DFT (r2SCAN) predicts that WCo₅ (Amm2) has a N(E) within ~0.2 eV of E_F of 0.884 states/eV per atom, a spin polarization P close to the Fermi level of -37.16 % and a largest local magnetic moment (spin contribution) of 1.889 Bohr magnetons.
DFT (LDA) predicts that USn (R3̄m) has a N(E) within ~0.2 eV of E_F of 2.441 states/eV per atom, an average v_F of 2.323 10⁵ m/s, a spin polarization P close to the Fermi level of 38.81 % and a largest local magnetic moment (spin contribution) of 1.575 Bohr magnetons.
DFT (r2SCAN) predicts that the (10-10) surface of PtNi2Al3 (P-3m1) (10.8 Å film) has a N(E) within ~0.2 eV of E_F of 0.475 states/eV per atom.
DFT-PBEsol predicts that UAsTe (I4/mmm) has a N(E) within ~0.2 eV of E_F of 2.397 states/eV per atom, a spin polarization P close to the Fermi level of 82.48 % and a largest local magnetic moment (spin contribution) of 1.791 Bohr magnetons. Experiment gives UAsTe (I4/mmm) an ordered moment of 1.29 μB (for U, neutron diffraction).
hybrid DFT (HSE06) predicts that the (010) surface of Y2Ni2Ga (Immm) (13.2 Å film) has a N(E) within ~0.2 eV of E_F of 0.546 states/eV per atom.
DFT-PBEsol predicts that a (110)-oriented MgScIrNi surface (F4̄3m) (t_film = 4.4 Å) has a N(E) within ~0.2 eV of E_F of 0.458 states/eV per atom.
MS-PBEl gives Ti6Al2P (P-62m) a N(E) within ~0.2 eV of E_F of 0.767 states/eV per atom.
r²SCAN+rVV10 predicts that ScAgZnAl (F4̄3m) (biaxial ε_∥ = +3%, (001) plane) (remark: doubtful: the average over energy may be far from the value at the Fermi level itself, and can even change the other way) has a N(E) within ~0.2 eV of E_F of 0.305 states/eV per atom.
PBEsol+SOC gives Mg₂TiCd (P4/mmm) a N(E) within ~0.2 eV of E_F of 0.979 states/eV per atom and an average v_F of 3.005 10⁵ m/s.
DFT (LDA) predicts that ZrPdGe₄ (P2/m) has a N(E) within ~0.2 eV of E_F of 0.475 states/eV per atom.
DFT (LDA) gives W₂SnS₆ (P3m1) (biaxial ε_∥ = -3%, (0001) plane) a N(E) within ~0.2 eV of E_F of 0.146 states/eV per atom.
DFT-PBEsol gives CuSn₂Te₃ (Immm) (ε = +3.6% along [100], all other strain components zero) a N(E) within ~0.2 eV of E_F of 0.416 states/eV per atom, a strain energy of 8.943 meV atom⁻¹ and a uniaxial stress (+ tensile, − compressive) of 2.893 GPa.